Simulation summary

When Mg3Al2P4 in C2/c is calculated with r2SCAN meta-GGA, the d_avg (Mg site to first-shell neighbours) is 2.996 Å.